When Au<sub>3</sub>Pd<sub>6</sub>Cr (space group No. 11) is calculated with r2SCAN, the mean Bader basin volume (Cr) is 11.1 Å³, the mean Bader basin volume (Pd) is 15.6 Å³ and the mean Bader basin volume (Au) is 17.5 Å³. We ran r2SCAN+U on Mg2Fe7O12 (space group C2/c) and found that its effective density of valence states at 300 K is 2e+20 per cm³, its distance to the next valence band of its spin is 0.02 eV and its distance to the valence top of the other spin is 0.84 eV. We ran r2SCAN on Ga<sub>6</sub>Ru<sub>5</sub>Mg (space group No. 71) and found that its interband ε2 (3 eV) is 12 and its interband ε2 (5 eV) is 8.0. We ran r2SCAN on BaZn<sub>2</sub>B<sub>2</sub>O<sub>6</sub> (space group No. 19) and found that its powder d is 0.25 pm/V, its largest d with pump and harmonic polarised alike is 0.34 pm/V and its Miller ratio is 0.028 pm/V.